Simulation summary

GGA-PBEsol gives Li2PdAl in F-43m a volumetric mass density of 4.45 g/cm3, a decomposition energy (negative if stable) of 5 meV atom⁻¹ and a DOS(E_F) of 0.37 per eV per atom.
r2SCAN+rVV10 predicts that NiTeO3 in #148 has a volumetric mass density of 5.50 g/cm3, a decomposition energy (negative if stable) of 28 meV atom⁻¹ and a cohesion energy of 4.35 eV per atom.
r2SCAN meta-GGA predicts that HfNiZn2 in F-43m has a volumetric mass density of 10.60 g/cm3, an avg. NN distance r_NN of 2.655 Å, a unit-cell parameter a of 6.132 Å and a mean distance d_avg of the 8 nearest atoms from the Ni site of 2.655 Å.
GGA-PBEsol gives CdCl3 in #5 a volumetric mass density of 3.076 g/cm3, an avg. NN distance r_NN of 2.390 Å, a unit-cell parameter a of 11.52 Å, a unit-cell parameter b of 6.205 Å, a lattice parameter c of 7.916 Å and a conventional unit cell angle β of 123.4 deg.
r2SCAN+rVV10 gives a-Ge23Sb11Se42S24 (remark: a learned potential made the glass) a specific mass of 3.97 g/cm3.
When CuO (C2/c) is measured, the density is 6.45 g/cm³ (298 K). r2SCAN+U gives CuO in P42/m a volumetric mass density of 6.58 g/cm3.
r2SCAN meta-GGA gives TiTlSbO6 in #149 a volumetric mass density of 7.07 g/cm3, a decomposition energy (negative if stable) of 31 meV atom⁻¹ and a cohesion energy of 4.84 eV per atom.
r2SCAN+rVV10 gives amorphous Si21Se79 (remark: a learned potential made the glass) a specific mass of 3.67 g/cm3.
r2SCAN+rVV10 predicts that amorphous La60Hf23Sc17 oxynitride with 50% N (remark: a learned potential made the glass) has a gravimetric density of 6.526 g/cm3, a Young modulus of 85.6 GPa, a mean coordination of the cations of 5.49, an average nearest-neighbor bond length of 2.360 Å and an E_form of -2.60 eV per atom.
r2SCAN meta-GGA gives ZnRb2SiH6 in #186 a volumetric mass density of 2.18 g/cm3, a decomposition energy (negative if stable) of 43 meV atom⁻¹ and a cohesion energy of 2.35 eV per atom.
r2SCAN meta-GGA gives Ga6AgY in #123 a volumetric mass density of 6.68 g/cm3, a decomposition energy (negative if stable) of 56 meV atom⁻¹, a cohesion energy of 3.25 eV per atom and a DOS(E_F) of 0.17 per eV per atom.
r2SCAN meta-GGA predicts that Ba2O3 in #12 has a volumetric mass density of 5.69 g/cm3 and a cohesion energy of 4.87 eV per atom.
r2SCAN+rVV10 gives MgGeBi2 in #160 a volumetric mass density of 7.00 g/cm3, a decomposition energy (negative if stable) of 113 meV atom⁻¹, a cohesion energy of 2.76 eV per atom and a DOS(E_F) of 0.11 per eV per atom.
r2SCAN+rVV10 gives Te2S in #5 a volumetric mass density of 5.21 g/cm3, a decomposition energy (negative if stable) of 31 meV atom⁻¹ and a cohesion energy of 2.66 eV per atom.
r2SCAN meta-GGA predicts that La4GeAsTe2 in #166 has a volumetric mass density of 6.12 g/cm3, a decomposition energy (negative if stable) of 11 meV atom⁻¹, a cohesion energy of 5.08 eV per atom and a DOS(E_F) of 0.29 per eV per atom.
r2SCAN+rVV10 predicts that a-Ag25Se75 (remark: a learned potential made the glass) has a specific mass of 5.72 g/cm3.